With r²SCAN, we obtain for YCoBC (P4/nmm) an average QTAIM atomic volume of Y of 13.1 Å3, an average QTAIM atomic volume of Co of 12.2 Å3, an average QTAIM atomic volume of B of 7.2 Å3 and an average QTAIM atomic volume of C of 16.1 Å3.

Calculations on Fe5VZr2B2 (P4/mbm, no. 127) with r²SCAN yield an average QTAIM atomic volume of Zr of 12.4 Å3, an average QTAIM atomic volume of V of 11.0 Å3, an average QTAIM atomic volume of Fe of 12.8 Å3 and an average QTAIM atomic volume of B of 9.3 Å3.